Computed values

When Ti3Pd5 on Si(110) is calculated with r²SCAN, the interfacial energy γ is -0.05 J/m².
We ran r2SCAN with HSE06 band edges on the YH₂/Ge(001) interface (remark: this method failed its lab check) and found that its n-type Schottky barrier height is 0.27 eV and its p-type Schottky barrier height is 0.38 eV.
We ran r²SCAN on double perovskite NaPr₂IrO₆ and found that its C46 is -1.9 GPa.
When Sc3PtAl3Si2 (P-62m) is calculated with r2SCAN+DMFT at 600 K with a fixed double counting, the magnetic-ion contribution to the states at the poorer edge of the DMFT gap (0 if there is no gap or a wide band sets it) is 0.00 %.